Simulation summary

According to r2SCAN, ZrPt$_2$Zn$_2$ (P2$_1$/m) has a Zn–Zn nearest-neighbor distance of 2.59 Å, a nearest-neighbour Zr–Pt distance of 2.65 Å and a nearest-neighbour Pt–Zn distance of 2.68 Å.
At the r2SCAN level, BeZnGe$_2$As$_4$ (I$\bar{4}$2m) shows an enthalpy of formation of -0.2 eV per atom.
At the r2SCAN level, SrMoN3 (P1) (at 600 K) shows a κ$_L$ of 2.6 W m-1 K-1, a lattice contribution to thermal conductivity in the isotopically pure limit of 2.6 W m-1 K-1, a lattice thermal conductivity at a grain size of 100 nm of 2.2 W m-1 K-1, a lattice thermal diffusivity of 1.0 mm²/s, a constant-volume heat capacity of 2.64 MJ/(m³ K) and a heat-capacity-weighted phonon–phonon linewidth in per cent of frequency of 3.6.
At the r2SCAN level, Na$_3$PuO$_4$ (Cmmm) shows an absolute local spin moment on Pu including SOC of 2.48 Bohr magnetons.
At the r2SCAN level, MnPd3Zn (Cmcm) shows a mean Bader basin volume V$_{Bader}$ of Mn of 10.7 Å3, a mean Bader basin volume V$_{Bader}$ of Pd of 16.8 Å3 and a mean Bader basin volume V$_{Bader}$ of Zn of 11.4 Å3.
At the r²SCAN with spin–orbit coupling level, CB electrons in Bi$_2$P$_4$O$_{13}$ (C2/c) shows a Seebeck coefficient at 300 K and a carrier concentration of 1e+18 cm⁻³ of -668 μV/K, a Seebeck coefficient at 300 K and a carrier concentration of 1e+19 cm⁻³ of -470 μV/K, a Seebeck coefficient at 300 K and a carrier concentration of 1e+20 cm⁻³ of -271 μV/K and a Seebeck coefficient at 300 K and a carrier concentration of 1e+21 cm⁻³ of -70 μV/K.
At the r2SCAN level, TaMo$_5$ (P4/mmm) shows an unscreened Drude plasma frequency ħω_p of 7.25 eV, a minimum unscreened plasma energy over polarizations of 7.02 eV, a lowest bulk plasmon energy of 10.98 eV, an opaque-surface solar absorptance α$_{sol}$ of 35 %, a T$_{lum}$ (film thickness 10 nm) of 15 % and a width of the energy range where the principal components of Re ε differ in sign of 0.00 eV.
According to r2SCAN, a chemically disordered alloy of Sr$_{0.875}$Ba$_{0.125}$Gd$_2$O$_4$ (Pnma) has an enthalpy of formation of -3.5 eV per atom.